With r²SCAN+rVV10, we obtain for rubidium yttrium neptunium sulfide (Rb₄YNp₃S₈) [R3̄m] a spin splitting between the valence band edges of 2.18 eV and a spin splitting between the conduction band edges of 0.36 eV.

Calculations on Sb substituting for Sn in Mg6Ag5Sn [Immm] (1 in 4) with DFT-r2SCAN (remark: doubtful: the k-mesh, or the interpolation on it, may be too coarse) yield a cell parameter a of 4.638 Å.